Simulation summary

NaFe(SO4)2 [C2/m] / r²SCAN+U / Na-projected ⟨ωph⟩: 145 cm-1 / Fe-projected ⟨ωph⟩: 242 cm-1 / S-projected ⟨ωph⟩: 682 cm-1 / O-projected ⟨ωph⟩: 513 cm-1